Calculated properties

## Pd13Fe (C2/m, No. 12)
r²SCAN results
plasma frequency: 3.15 eV
rms Fermi velocity: 2.43 ×10⁵ m/s
resistivity times mean free path: 15.9 ×10⁻¹⁶ Ω m²
lowest plasma frequency: 2.86 eV
highest plasma frequency: 3.51 eV
resistivity times mean free path along best axis: 13.3 ×10⁻¹⁶ Ω m²

## Ga5CoHo (P4/mmm, No. 123)
r²SCAN results
plasma frequency: 4.80 eV
rms Fermi velocity: 7.59 ×10⁵ m/s
resistivity times mean free path: 16.7 ×10⁻¹⁶ Ω m²
lowest plasma frequency: 3.62 eV
highest plasma frequency: 5.30 eV
resistivity times mean free path along best axis: 13.8 ×10⁻¹⁶ Ω m²

## Sn3GaPd (C2/m, No. 12)
r²SCAN results
plasma frequency: 4.45 eV
rms Fermi velocity: 7.16 ×10⁵ m/s
resistivity times mean free path: 19.1 ×10⁻¹⁶ Ω m²
lowest plasma frequency: 3.60 eV
highest plasma frequency: 5.34 eV
resistivity times mean free path along best axis: 14.2 ×10⁻¹⁶ Ω m²

## Ba5Au2Zn (I4/mcm)
r²SCAN results
plasma frequency: 1.66 eV
rms Fermi velocity: 2.29 ×10⁵ m/s
resistivity times mean free path: 44.7 ×10⁻¹⁶ Ω m²
lowest plasma frequency: 1.51 eV
highest plasma frequency: 1.73 eV
resistivity times mean free path along best axis: 42.1 ×10⁻¹⁶ Ω m²

## RaOsO3 (P63/mmc)
r²SCAN results
plasma frequency: 1.58 eV
rms Fermi velocity: 2.36 ×10⁵ m/s
resistivity times mean free path: 50.0 ×10⁻¹⁶ Ω m²
lowest plasma frequency: 1.39 eV
highest plasma frequency: 1.66 eV
resistivity times mean free path along best axis: 40.8 ×10⁻¹⁶ Ω m²

## Ti2LaCa2O7 (I4/mmm, No. 139)
r2SCAN+U results
plasma frequency: 1.60 eV
rms Fermi velocity: 3.85 ×10⁵ m/s
resistivity times mean free path: 73.8 ×10⁻¹⁶ Ω m²
lowest plasma frequency: 0.01 eV
highest plasma frequency: 1.97 eV
resistivity times mean free path along best axis: 49.2 ×10⁻¹⁶ Ω m²

## Au3Hf (Pmmn, No. 59)
r²SCAN results
plasma frequency: 4.72 eV
rms Fermi velocity: 6.25 ×10⁵ m/s
resistivity times mean free path: 14.4 ×10⁻¹⁶ Ω m²
lowest plasma frequency: 3.70 eV
highest plasma frequency: 5.72 eV
resistivity times mean free path along best axis: 9.81 ×10⁻¹⁶ Ω m²

## CuPd9Co2 (P4/mmm, No. 123)
r²SCAN results
plasma frequency: 5.74 eV
rms Fermi velocity: 4.35 ×10⁵ m/s
resistivity times mean free path: 8.31 ×10⁻¹⁶ Ω m²
lowest plasma frequency: 5.21 eV
highest plasma frequency: 5.99 eV
resistivity times mean free path along best axis: 7.41 ×10⁻¹⁶ Ω m²

## PtLa4S7 (C2/m, No. 12)
r²SCAN results
plasma frequency: 2.13 eV
rms Fermi velocity: 4.56 ×10⁵ m/s
resistivity times mean free path: 63.4 ×10⁻¹⁶ Ω m²
lowest plasma frequency: 0.14 eV
highest plasma frequency: 3.69 eV
resistivity times mean free path along best axis: 21.5 ×10⁻¹⁶ Ω m²

## FeZn8 (I4/mmm)
r²SCAN results
plasma frequency: 5.46 eV
rms Fermi velocity: 8.27 ×10⁵ m/s
resistivity times mean free path: 14.6 ×10⁻¹⁶ Ω m²
lowest plasma frequency: 5.12 eV
highest plasma frequency: 6.08 eV
resistivity times mean free path along best axis: 11.8 ×10⁻¹⁶ Ω m²

## Sn3GaCu4Sr2 (P-4m2, No. 115)
r²SCAN results
plasma frequency: 5.48 eV
rms Fermi velocity: 7.82 ×10⁵ m/s
resistivity times mean free path: 13.3 ×10⁻¹⁶ Ω m²
lowest plasma frequency: 4.89 eV
highest plasma frequency: 5.75 eV
resistivity times mean free path along best axis: 11.8 ×10⁻¹⁶ Ω m²

## ScIn2Ga (P4/mmm)
r²SCAN results
plasma frequency: 6.18 eV
rms Fermi velocity: 8.25 ×10⁵ m/s
resistivity times mean free path: 11.6 ×10⁻¹⁶ Ω m²
lowest plasma frequency: 5.68 eV
highest plasma frequency: 6.41 eV
resistivity times mean free path along best axis: 10.9 ×10⁻¹⁶ Ω m²